DFT results

Cs2SnF2I4 in I4/mmm
functional: BEEF-vdW
unit-cell volume (Z = 2): 786.1 Å³

NiZnO2 in P-4m2, #115
functional: MACE-MPA-0 (machine-learned potential)
remark: not the ground state; doubtful: it relaxed to a cell whose proportions differ from the given one's by over 8%
unit-cell volume: 48.88 Å³
number of atoms in the cell: 4

Na2NiCl4 in Pbam, #55
functional: PET-OMat-S (machine-learned potential)
unit-cell volume (14 atoms): 303.1 Å³

HfRhIn5 in P4/mmm, #123
functional: HSE06 hybrid DFT
unit-cell volume (Z = 1): 149.9 Å³